DFT (r2SCAN) predicts that tetragonal ScCo2SiB (I4mm) has a shear modulus of 126 GPa, a Young's modulus of 310 GPa, a Poisson ratio of 0.23, a density of 5.77 g/cm³, a hydrostatic bulk modulus of 189 GPa and a universal anisotropy index of 0.22.
hybrid DFT (HSE06) predicts that Cu2Sc2STe3 (C2) (+1.5% biaxial strain in the (100) plane) has a volume of 23.9 Å³ per atom.